DFT results

PbCd(SeO<sub>3</sub>)<sub>2</sub> (R-3, #148) | r²SCAN | mean atomic volume: 15.4 Å^3/atom
strontium pyroniobate (Cmcm, #63) | r²SCAN | C<sub>44</sub>: 34.1 GPa | C<sub>55</sub>: 102 GPa | C<sub>66</sub>: 67.3 GPa